Calculations on SrAu4In in F-43m with HSE06 hybrid DFT yield a density of states within about 0.2 eV of the Fermi level of 0.496 states/eV per atom.